Computed values

We ran HSE06 on ZrSnTe3 [Pnma, no. 62] and found that its unit cell volume is 685.6 Å³, its number of formula units Z is 4 and its volume per atom is 34.28 Å³. We ran r²SCAN on La2VIr3Ge4 [P-4m2, no. 115] and found that its cell volume is 190.8 Å³, its number of atoms in the cell is 10 and its volume per atom is 19.08 Å³. When KZnAs [P63/mmc, no. 194] is calculated with r²SCAN, the unit cell volume (Z = 2) is 157.1 Å³. When α′-Ag3In [Pm-3m] is calculated with r²SCAN, the cell volume (Z = 1) is 73.45 Å³. When Sc5CuSe5S3 [Cm, no. 8] is calculated with PET-MAD-S 1.6 (machine-learned potential), the cell volume is 644.9 Å³ and the number of formula units Z is 2. When KBiW2O8 (potassium bismuth tungstate) [C2, no. 5] is calculated with r²SCAN, the conventional cell volume (Z = 2) is 336.0 Å³. When InGa2AlO6 [Cm] is calculated with GGA-PBEsol, the unit cell volume is 224.3 Å³ and the number of atoms in the cell is 20. We ran r²SCAN on Sr4As2O [I4/mmm, no. 139] and found that its unit cell volume (Z = 2) is 384.3 Å³. We ran HSE06 on PbScO2F [P21/m, no. 11] and found that its unit cell volume (Z = 2) is 161.0 Å³. When RbAu2As [I41/amd] is calculated with r²SCAN+rVV10, the unit cell volume is 519.2 Å³ and the number of formula units Z is 4. When Fr6I2Br3 [C2/m] is calculated with r²SCAN+rVV10, the unit cell volume is 1296 Å³ and the number of atoms in the cell is 22. We ran r²SCAN on Y5NbZn6 [Immm, no. 71] and found that its volume of the unit cell (Z = 2) is 506.5 Å³. We ran GGA-PBEsol on Sr2ZrHfO6 [I4/m, no. 87] and found that its cell volume is 271.8 Å³ and its number of formula units Z is 2. When ScCdPt4 [F-43m, no. 216] is calculated with r²SCAN, the unit cell volume is 417.3 Å³ and the number of atoms in the cell is 24. When CsBa2YBr8 [P2/m, no. 10] is calculated with r²SCAN+rVV10, the unit cell volume (Z = 1) is 451.1 Å³. When Rb2GeBr6 [Fm-3m, no. 225] is calculated with r²SCAN, the cell volume (36 atoms) is 1176 Å³. We ran PBE0 on α-potassium nitrate [Pnma, no. 62] and found that its unit cell volume is 329.2 Å³ and its number of atoms in the cell is 20. We ran MACE-MPA-0 (machine-learned potential) on Mg5CuO6 [Cmmm] and found that its conventional cell volume (24 atoms) is 231.4 Å³. We ran r²SCAN on BaAgCu2F8 [I-4, no. 82] and found that its unit cell volume is 321.8 Å³, its number of atoms in the cell is 24 and its volume per atom is 13.41 Å³. When Li3Ag2Cu [Amm2, no. 38] is calculated with GGA-PBEsol, the cell volume V (Z = 2) is 177.3 Å³. When HfSi4CGe4 [R3m, no. 160] is calculated with GGA-PBEsol, the volume of the conventional unit cell (hexagonal axes) is 588.8 Å³, the number of atoms in the cell is 30 and the volume per atom is 19.63 Å³. When Li6NbAsO8 [P2, no. 3] is calculated with PET-MAD-S 1.6+D3(BJ) (machine-learned potential), the volume of the unit cell is 138.3 Å³ and the number of formula units Z is 1. When Sr2Sc2O5 [C2/m, no. 12] is calculated with r²SCAN, the unit cell volume is 265.4 Å³ and the number of formula units Z is 2. When CuAu-type copper indium sulfide is calculated with PET-OMat-S (machine-learned potential), the cell volume V is 86.91 Å³ and the number of formula units Z is 1. We ran r²SCAN on BaNiTeO6 [P312, no. 149] and found that its unit cell volume (9 atoms) is 129.0 Å³. When UAs2 [P4/nmm] is calculated with r²SCAN+D3, the cell volume is 128.7 Å³ and the number of atoms in the cell is 6. We ran PET-OMat-S (machine-learned potential) on Ag4Al3InTe8 [C2, no. 5] and found that its volume of the unit cell is 1035 Å³, its number of atoms in the cell is 32 and its volume per atom is 32.33 Å³. When TiMn2Ga5 [I4/mmm, no. 139] is calculated with r²SCAN, the unit-cell volume (Z = 2) is 233.3 Å³ and the volume per atom is 14.58 Å³. We ran PET-OMAD-S (machine-learned potential) on Hg3SSe2 [Cmc21] and found that its unit cell volume is 662.1 Å³, its number of formula units Z is 4 and its volume per atom is 27.59 Å³. When GaAl6Sb3As4 [C2/m, no. 12] is calculated with r²SCAN, the cell volume is 576.7 Å³ and the number of atoms in the cell is 28. When ordered Ga0.75Al0.25N [Cm, no. 8] is calculated with r²SCAN, the unit-cell volume is 178.1 Å³ and the number of atoms in the cell is 16. When Ge3S2Se [Immm, no. 71] is calculated with PET-OMat-S (machine-learned potential), the unit cell volume (Z = 2) is 252.3 Å³.